formula; symmetry; functional; result
tetragonal HfRuRhGe; I-4m2; DFT-r2SCAN; "Vzz(Hf) -4.06 ×10²¹ V/m²; quadrupole asymmetry parameter for hafnium 0.00; size of the Hf NMR quadrupolar coupling CQ 331 MHz; highest-frequency Hf NQR line 70.8 MHz; Vzz(Ru) 3.31 ×10²¹ V/m²; quadrupole asymmetry parameter for ruthenium 0.00"
rhombohedral MgSnTe2; R-3m; r2SCAN+rVV10; "Vzz(Mg) 0.12 ×10²¹ V/m²; quadrupole asymmetry parameter for magnesium 0.00; size of the Mg NMR quadrupolar coupling CQ 0.569 MHz; highest-frequency Mg NQR line 0.171 MHz; Vzz(Sn) 0.98 ×10²¹ V/m²; quadrupole asymmetry parameter for tin 0.00"
VRhPdCu; P4mm; DFT-r2SCAN; "Vzz(V) 0.58 ×10²¹ V/m²; quadrupole asymmetry parameter for vanadium 0.00; size of the V NMR quadrupolar coupling CQ 0.735 MHz; highest-frequency V NQR line 0.157 MHz; Vzz(Rh) -5.86 ×10²¹ V/m²; quadrupole asymmetry parameter for rhodium 0.00"
monoclinic Hf4Ta2Ga3C3; C2/c; DFT-r2SCAN; "Vzz(Ta) 7.44 ×10²¹ V/m²; quadrupole asymmetry parameter for tantalum 0.30; size of the Ta NMR quadrupolar coupling CQ 571 MHz; highest-frequency Ta NQR line 121 MHz"
monoclinic NaInGa2I4; P2/m; r2SCAN+rVV10; "Vzz(Na) 0.058 ×10²¹ V/m²; quadrupole asymmetry parameter for sodium 0.92; size of the Na NMR quadrupolar coupling CQ 0.146 MHz; highest-frequency Na NQR line 0.082 MHz; Vzz(In) -0.48 ×10²¹ V/m²; quadrupole asymmetry parameter for indium 0.70"
hexagonal FePd5; P-62m; DFT-r2SCAN; Vzz(Fe) 0.00 ×10²¹ V/m²
tetragonal ScIn4; I4/m; DFT-r2SCAN; "Vzz(Sc) 0.35 ×10²¹ V/m²; quadrupole asymmetry parameter for scandium 0.00; size of the Sc NMR quadrupolar coupling CQ 1.85 MHz; highest-frequency Sc NQR line 0.396 MHz; Vzz(In) 9.92 ×10²¹ V/m²; quadrupole asymmetry parameter for indium 0.55"
TaNbAu4; Cmmm; DFT-r2SCAN; "Vzz(Ta) 13.3 ×10²¹ V/m²; quadrupole asymmetry parameter for tantalum 0.04; size of the Ta NMR quadrupolar coupling CQ 1016 MHz; highest-frequency Ta NQR line 218 MHz; Vzz(Nb) 5.64 ×10²¹ V/m²; quadrupole asymmetry parameter for niobium 0.04"
rhombohedral LiTbSe2; R-3m; DFT-r2SCAN; "Vzz(Li) 0.016 ×10²¹ V/m²; quadrupole asymmetry parameter for lithium 0.00; size of the Li NMR quadrupolar coupling CQ 0.015 MHz; highest-frequency Li NQR line 0.008 MHz; Vzz(Se) -0.37 ×10²¹ V/m²; quadrupole asymmetry parameter for selenium 0.00"
monoclinic Rb3ThBr7; Cm; r2SCAN+rVV10; "Vzz(Th) -7.37 ×10²¹ V/m²; quadrupole asymmetry parameter for thorium 0.40; size of the Th NMR quadrupolar coupling CQ 554 MHz; highest-frequency Th NQR line 161 MHz"
monoclinic Ba2InGa3; Cm; DFT-r2SCAN; "Vzz(In) -2.19 ×10²¹ V/m²; quadrupole asymmetry parameter for indium 0.70; size of the In NMR quadrupolar coupling CQ 41.0 MHz; highest-frequency In NQR line 6.55 MHz"
tetragonal Co4Al; I4/m; DFT-r2SCAN; "Vzz(Co) 1.74 ×10²¹ V/m²; quadrupole asymmetry parameter for cobalt 0.95; size of the Co NMR quadrupolar coupling CQ 17.6 MHz; highest-frequency Co NQR line 3.41 MHz; Vzz(Al) -0.02 ×10²¹ V/m²"
Y3Mg3PtGa2; P-62m; DFT-r2SCAN; "Vzz(Y) -3.92 ×10²¹ V/m²; quadrupole asymmetry parameter for yttrium 0.49; Vzz(Mg) 0.41 ×10²¹ V/m²; quadrupole asymmetry parameter for magnesium 0.01; size of the Mg NMR quadrupolar coupling CQ 1.96 MHz; highest-frequency Mg NQR line 0.588 MHz"
monoclinic Ba5ScS6; C2/m; r2SCAN+rVV10; "Vzz(Sc) -0.28 ×10²¹ V/m²; quadrupole asymmetry parameter for scandium 0.93; size of the Sc NMR quadrupolar coupling CQ 1.51 MHz; highest-frequency Sc NQR line 0.293 MHz"
monoclinic Y2Co2Cu; C2/c; DFT-r2SCAN; "Vzz(Y) 7.48 ×10²¹ V/m²; quadrupole asymmetry parameter for yttrium 0.53; Vzz(Co) -4.08 ×10²¹ V/m²; quadrupole asymmetry parameter for cobalt 0.42; size of the Co NMR quadrupolar coupling CQ 41.5 MHz; highest-frequency Co NQR line 8.73 MHz"
orthorhombic YMgInAl; Pmmm; DFT-r2SCAN; "Vzz(Y) 1.26 ×10²¹ V/m²; quadrupole asymmetry parameter for yttrium 0.78; Vzz(Mg) 0.62 ×10²¹ V/m²; quadrupole asymmetry parameter for magnesium 0.19; size of the Mg NMR quadrupolar coupling CQ 2.98 MHz; highest-frequency Mg NQR line 0.888 MHz"